Computed values

PBEsol predicts that Au1 Cs2 O4 (I4/mmm) has a cell volume of 251.7 Å³, a number of atoms in the cell of 14 and a volume per atom of 17.98 Å³.
r2SCAN+rVV10 gives KInCl (P4/nmm) a cell volume of 187.9 Å³, a number of formula units Z of 2 and a volume per atom of 31.31 Å³.
PET-OMat-S (machine-learned potential) gives Al3 Hf2 Zn3 (Pmmm) a cell volume of 132.7 Å³ and a number of atoms in the cell of 8.
MACE-MPA-0 (machine-learned potential) predicts that cubic Heusler Mn3Ge has a cell volume of 192.2 Å³, a number of atoms in the cell of 16 and a volume per atom of 12.01 Å³.
PBEsol predicts that Ni2 Si3 (P6_3/mmc) has a cell volume of 127.7 Å³ and a number of formula units Z of 2.
PBEsol+D3(BJ) gives zinc tin nitride (ZnSnN2) (P-6m2) a cell volume of 56.53 Å³ and a number of formula units Z of 1.
SOGGA gives C14 Nb2Co3Si a cell volume of 147.7 Å³ and a number of atoms in the cell of 12.
r2SCAN predicts that Al1 Au1 Y1 (Pnma) has a cell volume of 248.9 Å³ and a number of atoms in the cell of 12.
PBEsol gives As2 Ga2 Sr1 (R-3m) a cell volume (hexagonal axes, Z = 3) of 360.7 Å³.
PET-OMat-S+D3(BJ) (machine-learned potential) predicts that S2 Se1 Y2 (Immm) has a cell volume (Z = 2) of 267.0 Å³.
r2SCAN+rVV10 gives Bi2 Ca2 Cd1 (Pnma) a cell volume (Z = 4) of 614.4 Å³.
r2SCAN predicts that Ga4 Pt7 Y3 (C2/m) has a cell volume (28 atoms) of 494.8 Å³.